DFT results

YScGa6N8 [C2/m] / DFT-PBEsol / unit-cell volume 334.3 Å³ / number of atoms in the cell 32
Sr2AgZn [Amm2, No. 38] / DFT-HSE06 / conventional cell volume 262.4 Å³ / number of formula units Z 2
Nb4WMo3 [P4/mmm, No. 123] / DFT-r2SCAN / cell volume 133.8 Å³ / number of formula units Z 1
InSiCN [P3m1, No. 156] / DFT-PBEsol / volume of the conventional unit cell (Z = 1) 50.18 Å³ / volume per atom 12.54 Å³
hexagonal close-packed Mo / DFT-r2SCAN / conventional cell volume 31.94 Å³ / number of atoms in the cell 2
InAl2N3 [Pmn21, No. 31] / DFT-r2SCAN / unit cell volume (12 atoms) 143.2 Å³
TiTaGe2 [P4/mmm, No. 123] / MACE-MPA-0 (machine-learned potential) / cell volume 69.31 Å³ / number of formula units Z 1
Y2Ir2Si [C2/c, No. 15] / DFT-r2SCAN / volume of the unit cell (Z = 4) 394.6 Å³